orthorhombic SnPt6La2Si in Pmmn, No. 59 | r²SCAN | average Bader volume of La: 21.2 Å^3 | average Bader volume of Pt: 22.8 Å^3 | average Bader volume of Sn: 19.8 Å^3 | average Bader volume of Si: 9.8 Å^3